First-principles data

Crystal	Space group	System	Functional	Seebeck coefficient S at T = 600 K and doping concentration 1e+18 cm⁻³ [μV K⁻¹]	Seebeck coefficient S at T = 600 K and doping concentration 1e+19 cm⁻³ [μV K⁻¹]	Seebeck coefficient S at T = 600 K and doping concentration 1e+20 cm⁻³ [μV K⁻¹]	Seebeck coefficient S at T = 600 K and doping concentration 1e+21 cm⁻³ [μV K⁻¹]
InGa2N3	Cmc21	holes	HSE06 + SOC	704	506	311	135